{"formula": "Ta(110) on TiN(110) (rock salt structure)", "xc": "r2SCAN+rVV10", "work of separation (WoS) [J m-2]": 3.98, "adhesion energy Wad (capped at twice the metal's surface energy) [J m-2]": 3.98, "contact angle θ [deg]": 66.9, "film–substrate separation [Å]": 1.91}
{"formula": "KDyS2(10-14)/CuInSe2(110)", "xc": "r2SCAN+rVV10", "work of interfacial separation [J m-2]": 0.567, "minimum atom–atom distance between film and substrate [Å]": 2.30, "interfacial dipole energy [eV]": -1.39}
{"formula": "monoclinic Nd3O3(PO4)", "sg": "C2/m", "xc": "r²SCAN", "effective mass of electrons along the crystallographic b axis [m₀]": 0.76, "electron effective mass along [10−1] [m₀]": 0.77, "effective mass of electrons at an angle of 3° to [101] [m₀]": 0.85}
{"formula": "hexagonal ZrIrGa", "sg": "P-62m", "xc": "r²SCAN", "real part ε1 of the complex permittivity for 633 nm light": 17, "dielectric loss factor ε″ at 633 nm wavelength": 16}
{"formula": "tetragonal Ag2MgSiS4", "sg": "I-4", "case": "sulfur-site fluorine", "xc": "r2SCAN with HSE06 band edges", "(−1/+1) defect level above the top of the valence band [eV]": 2.08, "(−1/+1) defect level below the bottom of the conduction band [eV]": 0.85}
{"formula": "tetragonal ZrV3N4", "sg": "I4/mmm", "xc": "HSE06", "DOS near EF (about ±0.2 eV) [states/eV per atom]": 0.608}
{"formula": "cubic Nb6MoIn", "sg": "Pm-3", "xc": "r²SCAN", "bulk modulus B0 [GPa]": 181}
{"formula": "orthorhombic Ga2Te2S", "sg": "Imm2", "case": "electron carriers", "xc": "HSE06 + SOC", "Seebeck coefficient (1e+18 cm⁻³ doping, 900 K) [uV/K]": -650, "Seebeck coefficient (1e+19 cm⁻³ doping, 900 K) [uV/K]": -453, "Seebeck coefficient (1e+20 cm⁻³ doping, 900 K) [uV/K]": -269, "Seebeck coefficient (1e+21 cm⁻³ doping, 900 K) [uV/K]": -128}
{"formula": "tetragonal Y5Sc4Pt4", "sg": "I4/m", "xc": "r²SCAN", "Drude plasma frequency [eV]": 1.86, "root mean square (RMS) electron velocity on the Fermi surface [×10⁵ m/s]": 1.77, "bulk resistivity × electron mean free path [×10⁻¹⁶ Ω m²]": 27.1, "smallest principal plasma frequency [eV]": 1.63, "Drude plasma energy (maximum over directions) [eV]": 2.26, "resistivity–mean free path product along the best axis [×10⁻¹⁶ Ω m²]": 19.3}
{"formula": "Pd6PtBi2", "sg": "C2/m", "xc": "r²SCAN", "bulk modulus B0 [GPa]": 148}
{"formula": "orthorhombic TlVO(SO4)2", "sg": "P212121", "case": "vanadium-site titanium", "xc": "HSE06", "remark": "further charges may be stable", "(−1/+1) defect level above the top of the valence band [eV]": 1.22, "(−1/+1) defect level below the bottom of the conduction band [eV]": 1.49}
{"formula": "hexagonal LaTlO3", "sg": "P63/mmc", "xc": "r²SCAN", "calculated density [g/cm³]": 7.857, "⟨dNN⟩ [Å]": 2.230, "a [Å]": 3.954, "unit-cell edge length c [Å]": 12.22, "mean distance between the thallium site and the 5 closest atoms [Å]": 2.224}
{"formula": "BiInO3(100) covered by AlAs(110)", "xc": "r2SCAN+rVV10 with HSE06 band edges", "valence band offset Ev(AlAs) − Ev(BiInO3) [eV]": 1.31}
{"formula": "Ta2MoGa", "sg": "P4/mmm", "xc": "r²SCAN", "number of 4p electrons per gallium atom in filled states": 2.4, "centroid of the occupied Ga 4p PDOS (EF = 0) [eV]": -3.39}
{"formula": "trigonal LaMgNi2Ge2", "sg": "P-3m1", "xc": "r²SCAN", "ε2^inter(0.5 eV)": 63, "ε2^inter(0.75 eV)": 25, "ε2^inter(1 eV)": 16, "ε2^inter(1.25 eV)": 18, "ε2^inter(1.5 eV)": 13, "ε2^inter(2 eV)": 9.8}
{"formula": "Pt(100) contact to monolayer PdS2", "xc": "r2SCAN+rVV10 with HSE06 band edges", "remark": "this method failed a lab check: a barrier's change between two contacts, against spectra", "n-type SBH [eV]": 0.696, "p-type SBH [eV]": 1.541}
{"formula": "triclinic Ac2AgPuO8", "sg": "P-1", "xc": "r²SCAN", "calculated band gap Eg [eV]": 1.17}
{"formula": "trigonal CaGa2Si2", "sg": "P-3m1", "xc": "r²SCAN", "ε2^inter(0.5 eV)": 6.8, "ε2^inter(0.75 eV)": 1.8, "ε2^inter(1 eV)": 2.0, "ε2^inter(1.25 eV)": 4.0, "ε2^inter(1.5 eV)": 16, "ε2^inter(2 eV)": 19}
{"formula": "trigonal RbTlSe", "sg": "P3m1", "xc": "r2SCAN+rVV10", "volume per atom [Å³ per atom]": 36.1}
{"formula": "monoclinic Ag5BiSe6", "sg": "C2/m", "xc": "r²SCAN", "centroid of the occupied Se 4p PDOS (EF = 0) [eV]": -2.93}
{"formula": "cubic MgCe(110) surface", "sg": "Pm-3m", "case": "slab thickness = 8.0 Å", "xc": "PBEsol", "remark": "doubtful", "DOS near EF (about ±0.2 eV) [states/eV per atom]": 4.835, "spin polarization near EF [%]": 77.25}
{"formula": "monoclinic Ti2VO2(PO4)2", "sg": "P21/c", "xc": "r2SCAN+U shifted to the HSE06 gap", "real part of the refractive index at 589 nm with the electric field 13° off the a axis": 2.47, "nb(589 nm)": 2.37, "index of refraction at 589 nm for light polarized 42° from the c-axis": 2.57}
{"formula": "monoclinic YBiO4", "sg": "P2/c", "case": "valence-band holes", "xc": "r2SCAN + SOC", "remark": "The undoped crystal's own electrons and holes change the coefficient by 10 μV/K or more up to 10¹⁸ per cm³ at 900 K, and the second set's often at heavier doping and lower temperature too. Those values hang on the gap, and on giving electrons and holes the same relaxation time. r2SCAN usually makes a gap too narrow. HSE06 gives these bands a gap of 2.20 eV", "peak thermoelectric power factor per relaxation time at 300 K [×10¹⁰ W/(m K² s)]": 8.6, "peak thermoelectric power factor per relaxation time at 600 K [×10¹⁰ W/(m K² s)]": 16, "peak thermoelectric power factor per relaxation time at 900 K [×10¹⁰ W/(m K² s)]": 23}
{"formula": "tetragonal MgInGaSe4", "sg": "I-4", "case": "600 K", "xc": "r2SCAN+rVV10", "lattice thermal conductivity along the a axis [W/(m K)]": 2.4, "lattice thermal conductivity along the b axis [W/(m K)]": 2.4, "LTC along the c-axis [W/(m K)]": 2.7}
{"formula": "monoclinic Au3Sn2Ge2", "sg": "C2/m", "xc": "r²SCAN", "number of 4s electrons per germanium atom in filled states": 1.6, "centroid of the occupied Ge 4s PDOS (EF = 0) [eV]": -8.45, "number of 4p electrons per germanium atom in filled states": 2.8, "centroid of the occupied Ge 4p PDOS (EF = 0) [eV]": -3.68}
{"formula": "hexagonal Rb6MgO4", "sg": "P63mc", "xc": "r²SCAN", "energy above the ground-state hull [meV/atom]": 0.0, "cohesion energy [eV per atom]": 3.01, "calculated density [g/cm³]": 4.23}
{"formula": "tetragonal ordered InP0.2As0.4Sb0.4", "sg": "I-4m2", "xc": "HSE06", "calculated smallest direct gap [eV]": 0.291}
{"formula": "tetragonal TiMn2Ga4", "sg": "I4/mmm", "xc": "r²SCAN", "magnetic moment [μB per atom]": 0.71}
{"formula": "Sr2Rh4GaAs3", "sg": "P-4m2", "xc": "r²SCAN", "elastic modulus c11 [GPa]": 170, "elastic modulus c12 [GPa]": 83.3, "elastic modulus c13 [GPa]": 102, "elastic modulus c33 [GPa]": 177, "elastic modulus c44 [GPa]": 56.1, "elastic modulus c66 [GPa]": 39.7}
{"formula": "orthorhombic Ga2AlN3", "sg": "Imm2", "case": "nitrogen-site carbon, 4d site at (0, 0.16, 0.76), at the chemical potential limit giving the lowest defect formation energy", "xc": "r2SCAN with HSE06 band edges", "defect formation energy of the +2 charge state for EF at the valence band edge [eV]": 2.92, "defect formation energy of the +1 charge state for EF at the valence band edge [eV]": 2.21, "defect formation energy of the 0 charge state for EF at the valence band edge [eV]": 2.81, "defect formation energy of the -1 charge state for EF at the valence band edge [eV]": 4.23}
{"formula": "monoclinic Hf2Co3Ni4", "sg": "C2/m", "case": "biaxial ε∥ = -2.4%, (010) plane", "xc": "r²SCAN", "d_max from Ni to its first coordination shell [Å]": 2.802, "(010) out-of-plane strain [%]": 2.216}
{"formula": "tetragonal CaGa2Al2(100) surface", "sg": "P4/nmm", "case": "slab thickness = 6.4 Å", "xc": "r²SCAN", "γ_surf [J m-2]": 0.88}